Calculated properties

When TlPO3 (space group P-421c) is calculated with r²SCAN+rVV10, the magnetic moment is 0.00 μB/formula unit.
When W2N (ditungsten nitride) (space group P6_3/mmc) is calculated with r2SCAN, the magnetic moment is 0.00 μB per formula unit.
When FrMnF3 (space group P63/mmc) is calculated with r²SCAN+U, the total spin moment per formula unit is 0.00 μB.
We ran r²SCAN+rVV10 on Rb2LiInBr6 (space group Fm-3m) and found that its magnetic moment is 0.00 μB per formula unit.
We ran r2SCAN on FeGaNi2 (space group P4/mmm) and found that its magnetic moment per formula unit is 3.90 μB.
We ran HSE06 on Cl4Li2Mn (space group Cmmm) (remark: other calculations of this phase find no net moment) and found that its total spin moment is 5.00 μB per formula unit.
When CrIr3Si4 (space group R3) is calculated with PBEsol (remark: another spin order may be lower), the net magnetic moment is 0.74 μB/formula unit.
We ran r²SCAN+rVV10 on InTe (indium monotelluride) (space group P-3m1) and found that its total spin moment is 0.00 μB/formula unit.
When AlMn2Ru (space group F-43m) is calculated with r2SCAN, the net magnetic moment is 0.00 μB per formula unit.
We ran PBEsol on AcNbO4 (space group P2/c) and found that its total magnetic moment per formula unit is 0.00 μB.
We ran r²SCAN+rVV10 on AlCu2InS3Se (space group P1) and found that its total spin moment per formula unit is 0.00 μB.
We ran r²SCAN+rVV10 on AgCrTe2 (space group R3m) and found that its total magnetic moment is 0.00 μB/formula unit.